Calculated properties

PBE run on geikielite (MgTiO3) finished: volume of the unit cell (hexagonal axes) = 315.3 Å³, number of atoms in the cell = 30, volume per atom = 10.51 Å³
PBE run on Zn3PbSn2As3P3 (Pmm2) finished: unit-cell volume = 302.1 Å³, number of atoms in the cell = 12, volume per atom = 25.18 Å³
PBEsol run on TiNbGe2 (Amm2) finished: conventional cell volume (Z = 2) = 129.5 Å³, volume per atom = 16.19 Å³
GFN1-xTB (tight binding) run on SiGe (P63/mmc) finished: conventional cell volume = 74.34 Å³, number of atoms in the cell = 4, volume per atom = 18.58 Å³
MACE-MPA-0 (machine-learned potential) run on BaSrScNbO6 (R3) finished: volume of the unit cell (hexagonal axes, 30 atoms) = 421.5 Å³, volume per atom = 14.05 Å³
PBEsol run on LuRh2PtB (P4/mmm) finished: volume of the conventional unit cell = 71.70 Å³, number of atoms in the cell = 5
PBE run on DyNi2Ga (Pnma) finished: unit cell volume (Z = 4) = 257.3 Å³, volume per atom = 16.08 Å³
r2SCAN+rVV10 run on BiMoS3 (Pma2) finished: volume of the unit cell (40 atoms) = 861.2 Å³
PET-OMat-S (machine-learned potential) run on Y6Ni2Li3CuAl6 (P-6) finished: cell volume V (18 atoms) = 357.0 Å³
PBE+D3(BJ) run on SrSnO3 (Imma) finished: cell volume = 276.5 Å³, number of formula units Z = 4
r2SCAN run on TiSnWO6 (P21/c) finished: unit cell volume (36 atoms) = 440.6 Å³
HSE06 run on BaZn2P2 (P-3m1) finished: cell volume V (5 atoms) = 111.5 Å³
r2SCAN run on TaNiRhZn (I-4m2) finished: cell volume (Z = 2) = 109.4 Å³, volume per atom = 13.67 Å³
r2SCAN+U run on SnMo2F8 (Cm) finished: unit cell volume = 401.5 Å³, number of formula units Z = 2, volume per atom = 18.25 Å³
r2SCAN+rVV10 run on PtAu2Sn4 (R-3m) finished: unit-cell volume (hexagonal axes) = 476.7 Å³, number of formula units Z = 3
PET-MAD-S 1.6 (machine-learned potential) run on AgInTe2 (I-42d) finished: unit-cell volume (Z = 4) = 544.8 Å³, volume per atom = 34.05 Å³
PBEsol run on Hf3Pb (Pm-3m) finished: unit cell volume (Z = 1) = 86.09 Å³
PBE run on pyrite-type MnTe2 finished: unit cell volume (Z = 4) = 290.0 Å³
AM05 run on HfSiO4 (F-43m) finished: unit cell volume (24 atoms) = 551.2 Å³
r2SCAN+D3(BJ) run on Nb3Se2 (I4/mmm) finished: unit cell volume = 192.6 Å³, number of atoms in the cell = 10, volume per atom = 19.26 Å³
r2SCAN run on SrAl2HfO6 (R32) finished: unit cell volume (hexagonal axes) = 304.7 Å³, number of atoms in the cell = 30
r2SCAN run on Ca2Zr3O8 (C2/m) finished: conventional cell volume (26 atoms) = 372.1 Å³, volume per atom = 14.31 Å³
RPBE run on NdGaO3 (Pnma) finished: conventional cell volume (20 atoms) = 246.6 Å³
rev-vdW-DF2 run on Gd5Si3 (P63/mcm) finished: cell volume (Z = 2) = 400.8 Å³, volume per atom = 25.05 Å³